First-principles data

formula	functional	remark	result
cubic Si(100) with a tetragonal Sr2TiO4(001) overlayer, lattice match 2	r2SCAN+rVV10 with HSE06 band edges	-	valence-band offset (Sr2TiO4 minus Si) -3.11 eV; conduction-band offset (Sr2TiO4 minus Si) -0.687 eV
orthorhombic Rb2Se3(010) with a tetragonal ZrO2(001) overlayer	r2SCAN+rVV10 with HSE06 band edges	-	valence-band offset (ZrO2 minus Rb2Se3) -2.86 eV; conduction-band offset (ZrO2 minus Rb2Se3) 1.29 eV
tetragonal CdSiAs2(110) with a cubic Ge(110) overlayer	r2SCAN+rVV10 with dielectric-dependent hybrid r2SCAN band edges	not checked against measurements	valence-band offset (Ge minus CdSiAs2) 0.83 eV; conduction-band offset (Ge minus CdSiAs2) -0.10 eV
Fm-3m AgCl(100) on I41/a SrMoO4(001)	r2SCAN+rVV10 with HSE06 band edges	-	valence-band offset (AgCl minus SrMoO4) 1.91 eV; conduction-band offset (AgCl minus SrMoO4) -0.913 eV
cubic CuI(110) with a cubic CdSe(110) overlayer	r2SCAN+rVV10 with dielectric-dependent hybrid r2SCAN band edges	not checked against measurements	valence-band offset (CdSe minus CuI) -0.72 eV; conduction-band offset (CdSe minus CuI) -1.90 eV
I-42d AgGaSe2(103) on I-42d AgInSe2(103)	r2SCAN+rVV10	not checked against measurements	valence-band offset (AgGaSe2 minus AgInSe2) -0.01 eV; conduction-band offset (AgGaSe2 minus AgInSe2) 0.47 eV
orthorhombic BiF3(100) with a cubic GeTe(111) overlayer	r2SCAN+rVV10 with HSE06 band edges	-	valence-band offset (GeTe minus BiF3) 4.58 eV
tetragonal BaTiO3(110) with an orthorhombic LaGaO3(100) overlayer	r2SCAN+rVV10 with HSE06 band edges	-	valence-band offset (LaGaO3 minus BaTiO3) -0.352 eV; conduction-band offset (LaGaO3 minus BaTiO3) 1.87 eV
hexagonal BeO(10-10) with an orthorhombic AlGaN2(010) [wurtzite (10-10)] overlayer	r2SCAN+rVV10 with HSE06 band edges	-	valence-band offset (AlGaN2 minus BeO) 1.68 eV; conduction-band offset (AlGaN2 minus BeO) -3.52 eV
Pnma LaGaO3(001) on F-43m GaSb(110)	r2SCAN+rVV10 with HSE06 band edges	-	valence-band offset (LaGaO3 minus GaSb) -3.71 eV; conduction-band offset (LaGaO3 minus GaSb) 1.18 eV
orthorhombic BaTiO3(100) with a monoclinic V2Se9(110) overlayer	r2SCAN+rVV10 with HSE06 band edges	-	valence-band offset (V2Se9 minus BaTiO3) 1.30 eV; conduction-band offset (V2Se9 minus BaTiO3) -0.68 eV
cubic ZnS(110) with a tetragonal BiOI(001) overlayer	r2SCAN+rVV10 with HSE06 band edges	-	valence-band offset (BiOI minus ZnS) -0.0715 eV; conduction-band offset (BiOI minus ZnS) -1.46 eV
Fm-3m Li2Se(111) on Fm-3m Li2S(111)	r2SCAN+rVV10 with HSE06 band edges	-	valence-band offset (Li2Se minus Li2S) 0.757 eV; conduction-band offset (Li2Se minus Li2S) 0.109 eV
orthorhombic La3TaO7(100) with a tetragonal Cu2ZnSnS4(001) overlayer	r2SCAN+rVV10 with HSE06 band edges	-	valence-band offset (Cu2ZnSnS4 minus La3TaO7) 1.89 eV; conduction-band offset (Cu2ZnSnS4 minus La3TaO7) -1.71 eV
F-43m BP(110) on Fd-3m Si(110), fit 2	r2SCAN+rVV10 with HSE06 band edges	-	valence-band offset (BP minus Si) -0.586 eV; conduction-band offset (BP minus Si) 0.249 eV
monoclinic MgV2O6(001) with a cubic NaCl(110) overlayer	r2SCAN+rVV10 with HSE06 band edges	-	valence-band offset (NaCl minus MgV2O6) -0.253 eV; conduction-band offset (NaCl minus MgV2O6) 2.45 eV
Pnnm Bi2O2S(011) on Fd-3m Ge(100)	r2SCAN+rVV10 with HSE06 band edges	-	valence-band offset (Bi2O2S minus Ge) -1.76 eV; conduction-band offset (Bi2O2S minus Ge) -1.10 eV
F-43m BeS(110) on I4/mmm Bi2O2Se(103)	r2SCAN+rVV10 with HSE06 band edges	-	valence-band offset (BeS minus Bi2O2Se) -0.41 eV
Fm-3m CdO(100) on I-42d SiO2(001)	r2SCAN+rVV10 with HSE06 band edges	-	valence-band offset (CdO minus SiO2) 1.64 eV; conduction-band offset (CdO minus SiO2) -5.30 eV
monoclinic Lu2WO6(100) with an orthorhombic Bi2GeO5(100) overlayer	r2SCAN+rVV10 with HSE06 band edges	-	valence-band offset (Bi2GeO5 minus Lu2WO6) 0.165 eV; conduction-band offset (Bi2GeO5 minus Lu2WO6) -1.05 eV
cubic SrTiO3(100) with a cubic PbS(100) overlayer	r2SCAN+rVV10 with HSE06 band edges	-	valence-band offset (PbS minus SrTiO3) 2.46 eV
cubic BeSe(100) with a tetragonal CdGeAs2(100) overlayer	r2SCAN+rVV10 with HSE06 band edges	-	valence-band offset (CdGeAs2 minus BeSe) 1.55 eV; conduction-band offset (CdGeAs2 minus BeSe) -1.33 eV
P42/nmc HfO2(101) on F-43m InSb(110)	r2SCAN+rVV10 with HSE06 band edges	-	valence-band offset (HfO2 minus InSb) -4.20 eV; conduction-band offset (HfO2 minus InSb) 2.02 eV
hexagonal MgMoN2(0001) with an orthorhombic Ta3N5(001) overlayer	r2SCAN+rVV10 with HSE06 band edges	-	valence-band offset (Ta3N5 minus MgMoN2) -1.77 eV; conduction-band offset (Ta3N5 minus MgMoN2) -0.82 eV